Simulation summary

compound	space group	theory	result
Li3P	P63/mmc, #194	LDA	58.4 nm reflectivity calculated with time-dependent DFT 2.6 %; 30.4 nm reflectivity calculated with time-dependent DFT 0.04 %; absorption length at 58.4 nm (TDDFT) 54.2 nm; absorption length at 30.4 nm (TDDFT) 709.6 nm; attenuation length at λ = 30.4 nm normalized to its value at λ = 58.4 nm 13.1
Ra4BiS5	I4/m	LDA	58.4 nm reflectivity calculated with time-dependent DFT 12.0 %; 30.4 nm reflectivity calculated with time-dependent DFT 0.17 %; absorption length at 58.4 nm (TDDFT) 9.1 nm; absorption length at 30.4 nm (TDDFT) 94.2 nm; attenuation length at λ = 30.4 nm normalized to its value at λ = 58.4 nm 10.3
Ru2Os4B7H	P63/mmc, #194	r2SCAN	58.4 nm reflectivity calculated with time-dependent DFT 40.8 %; 30.4 nm reflectivity calculated with time-dependent DFT 1.73 %; absorption length at 58.4 nm (TDDFT) 4.7 nm; absorption length at 30.4 nm (TDDFT) 20.3 nm